According to DFT-PBEsol, Ti4AlC3 (space group P63/mmc) has a phonon-limited resistivity at 300 K along the best direction of 12.24 μΩ cm, a ratio of the highest to the lowest resistivity by direction of 4.59, a phonon-limited resistivity at 77 K by Ziman's formula of 0.95 μΩ cm, a rise of the phonon-limited resistivity with temperature at 300 K of 0.467 % per K, a Drude lifetime of the electrons at 300 K of 34.2 fs and a plasma energy in PBEsol of 2.94 eV.